crystal & space group & case & method & remark & result \\
\hline
In$_3$Y$_4$ & R$\bar{3}$, no. 148 & - & r2SCAN meta-GGA & - & shear modulus 28 GPa; Young's modulus 72 GPa \\
CsIn$_2$KPb$_2$ & P4mm, no. 99 & - & SCAN+rVV10 & doubtful & density of states within about 0.2 eV of the Fermi level 0.183 states/eV per atom \\
SiV$_5$ & Cmmm, no. 65 & - & r2SCAN meta-GGA & - & mean Bader basin volume (V) 12.1 Å³; mean Bader basin volume (Si) 17.8 Å³ \\
F$_4$Ir & Fdd2, no. 43 & - & r2SCAN meta-GGA & - & Curie temperature 24 K; mean field temperature 37 K; Curie Weiss temperature 37 K; magnon bandwidth 35 meV; spin wave stiffness 38 meV Å²; exchange stiffness 0.24 pJ/m \\
H-phase AlCTi$_2$ & - & - & r2SCAN meta-GGA & - & wavelength (dip in reflectance) 630 nm; reflectance (dip in reflectance) 43 % \\
AlI$_3$ & P2$_1$/c, no. 14 & - & DFT (PBE) & - & computed band gap 3.3 eV \\
Br$_3$Tc & Pmmn, no. 59 & - & r²SCAN+rVV10 & - & electron mass (along a) 0.83 m_e; electron mass (along c) 5.5 m_e; electron mass (along b) 22 m_e \\
Ag$_8$Ba$_2$S$_7$ & Pmn2$_1$, no. 31 & - & r2SCAN meta-GGA & - & nearest neighbours (S–S) 2.15 Å; nearest neighbours (Ag–S) 2.44 Å; nearest neighbours (Ba–S) 3.17 Å \\
ordered Rb$_{0.8}$K$_{0.2}$H & Immm, no. 71 & - & r²SCAN+rVV10 shifted to the HSE06 gap & - & onset of direct absorption at 1 per μm 3.97 eV; computed onset above band gap 0.00 eV; onset of direct absorption at 10 per μm 4.18 eV; direct absorption at 589 nm 0.00 per μm; efficiency of an ideal solar cell 0.5 μm thick by direct absorption 0.0 % \\
HfS$_2$ & R$\bar{3}$m, no. 166 & $\mathrm{Li_{i}}$ center & r²SCAN+rVV10 with HSE06 band edges & - & transition level above valence band (+1/0) 1.76 eV; transition level below conduction band (+1/0) 0.02 eV \\
InP4N7 & Pmn21 & at 300 K & r2SCAN meta-GGA & - & frequency below which heat is carried (50%) 235 cm-1; frequency below which heat is carried (90%) 448 cm-1 \\
ScGa2AlN4 & Pm & - & DFT-LDA & - & mean electron mass 0.30 m_e \\